Simulation summary

formula	symmetry	method	remark	result
Fe₅O₈	C2/m, monoclinic	DFT-HSE06	-	total spin moment 18.00 μB/formula unit
PdAgF₆	P-1, triclinic	DFT-PBE	-	magnetic moment per formula unit 1.00 μB
Mg₂CaAsN	P4/mmm, tetragonal	DFT-r2SCAN	-	magnetic moment per formula unit 0.00 μB
RhCoSi	P4/nmm, tetragonal	DFT-r2SCAN	-	net moment per formula unit 0.00 μB
InCu₄Mn	P6₃mc, hexagonal	optPBE-vdW	-	magnetic moment 4.12 μB/formula unit
Ir₄FeCa₂Ge₃	P-4m2, tetragonal	DFT-r2SCAN	other calculations of this phase find no net moment	total spin moment 3.56 μB/formula unit
GaInSb₄	P3m1, trigonal	r2SCAN+rVV10	-	magnetic moment 0.00 μB/formula unit
Li2MnF4	Fd-3m	r2SCAN+U	-	M_tot per f.u. 0.00 μB